Simulation summary

crystal; space group; system; functional; result; measured
CaTl2In; P4/mmm; -; DFT (PBEsol); net moment 0.00 μB/atom; -
α-silver gallium oxide; R-3m, #166; -; hybrid DFT (HSE06); theoretical least direct gap 3.47 eV; AgGaO2 (β, cristobalite structure, Pna21): band gap = 2.18 eV
ZrI2Cl; Cmcm; -; r2SCAN+rVV10; "least plasma energy over polarisations 0.49 eV; share of sunlight that a flat surface absorbs 74 %; plasmonic quality −ε1/ε2 at 633 nm 0.00; reflectance at 633 nm 12 %; transmittance of daylight through a film 10 nm thick 92 %; contrast of the reflectance between polarisations at 633 nm 18 points"; -
B1 cadmium selenide (001) surface; -; thickness t = 8.6 Å; DFT (PBE); surface energy 0.24 J/m2; -